Computed values

TaTiSi2 in P4/mmm by r²SCAN => conventional cell volume (Z = 1) 59.50 Å³
Zn2Cd4SSe5 in P3m1 by MACE-MPA-0 (machine-learned potential) => conventional cell volume (12 atoms) 327.9 Å³
Ti3GaNdPb2SrO12 in P1 by r²SCAN => conventional cell volume 480.4 Å³, number of formula units Z 2
Re2NbTaSi8 in P-1 by GGA-PBE => conventional cell volume 166.5 Å³, number of formula units Z 1
Al3Zn2Ag4 in C2/m by r²SCAN => conventional cell volume (Z = 2) 292.5 Å³
BiLuBa2O6 in R-3 by r2SCAN0 => conventional cell volume (hexagonal axes) 456.0 Å³, number of atoms in the cell 30, volume per atom 15.20 Å³
AlGaN2 in R3m by PET-OMAD-S (machine-learned potential) => conventional cell volume (hexagonal axes, 12 atoms) 140.8 Å³
GeC in P42/mnm by PET-OMat-S (machine-learned potential) => conventional cell volume (8 atoms) 102.4 Å³, volume per atom 12.80 Å³